formula & space group & method & modulus of rigidity [GPa] & modulus of elasticity [GPa] & transverse contraction ratio & mass per unit volume [g/cm^3] & bulk modulus (K) [GPa] & universal anisotropy factor A$_U$ \\
\hline
Nb5WMo4 & P4/mmm & r2SCAN & 78.2 & 211 & 0.35 & 10.3 & 231 & 0.73 \\